Calculated properties

compound, symmetry, theory, result
Cu2ZnSnSe4, I-42m, r2SCAN meta-GGA, volume of the conventional unit cell (Z = 2) 369.8 Å³
Cd3O2Cl2, P21/c, r2SCAN+rVV10, volume of the conventional unit cell (Z = 2) 255.1 Å³
Mo3Rh3Pt2, Pmmm, r2SCAN meta-GGA, volume of the conventional unit cell 117.0 Å³; number of atoms in the cell 8
BaSrTiSnO6, Pmmm, LDA+U, volume of the conventional unit cell 128.1 Å³; number of atoms in the cell 10
TaGeSi, I4mm, DFT (PBEsol), volume of the conventional unit cell (Z = 2) 90.79 Å³; volume per atom 15.13 Å³
Pt4B, R-3m, MACE-MPA-0 (machine-learned potential), "volume of the conventional unit cell (hexagonal axes, 30 atoms) 431.4 Å³; volume per atom 14.38 Å³"
Hf3NbAlSi3, Pm, DFT (PBEsol), volume of the conventional unit cell 133.7 Å³; number of formula units Z 1
Ga3AlP4, Pmn21, HSEsol, volume of the conventional unit cell 320.2 Å³; number of atoms in the cell 16
W8AlB3, P422, r2SCAN meta-GGA, volume of the conventional unit cell (12 atoms) 155.8 Å³
Mg2CdZnSe4, I-42m, DFT (PBEsol), volume of the conventional unit cell 409.5 Å³; number of formula units Z 2
Cr3Rh13, Amm2, r2SCAN meta-GGA, volume of the conventional unit cell (32 atoms) 436.2 Å³
KLaZrNbO6, F-43m, SevenNet-0 (machine-learned potential), volume of the conventional unit cell 562.7 Å³; number of formula units Z 4
K2MgTe2, Ibam, r2SCAN meta-GGA, volume of the conventional unit cell 757.0 Å³; number of formula units Z 4
B2 NiMn, Pm-3m, r2SCAN meta-GGA, volume of the conventional unit cell (2 atoms) 24.94 Å³
PtMoSe2Te2, P3m1, PBE+D3(BJ), volume of the conventional unit cell 132.7 Å³; number of atoms in the cell 6; volume per atom 22.12 Å³
LiFeP, P4/nmm, DFT (PBEsol), volume of the conventional unit cell 77.40 Å³; number of atoms in the cell 6